HSEsol predicts that MgCu2-type cerium dialuminide has a unit cell volume (24 atoms) of 515.3 Å³.